First-principles data

Calculations on rhombohedral NbNi2Si3 (space group R3m) with DFT-PBEsol yield a ΔEf of -0.4 eV per atom.